Computed values

r2SCAN with HSE06 band edges gives Ni substituting for Nb (Ni_Nb) in indium orthoniobate (space group C2/m) (remark: further charges may be stable) an unpaired electron number in the q = -3 state of 2. HSE06 hybrid DFT gives Na2BaBr4 (space group Cmcm) a calculated bandgap energy of 5.25 eV.